Calculated properties

* potassium sodium titanium oxide (KNaTiO$_3$) in C2/c: r²SCAN unit cell volume (24 atoms) 341.5 Å³